Computed values

Formula  Space group  Case  Method  Volume [Å³/atom]
La2AlPb  Amm2  -  DFT (PBEsol)  30
C16H10O6  P21/c  -  r²SCAN+rVV10  10
CaCeBi  I4/mmm  -  r²SCAN+rVV10  31
MgZn3Se3Te  P3m1  (11-20) biaxial strain, ε = -1%  DFT (PBEsol)  24